Calculated properties

We ran PBEsol on Y4As3Sb (No. 65) and found that its unit cell volume (16 atoms) is 398.9 Å³.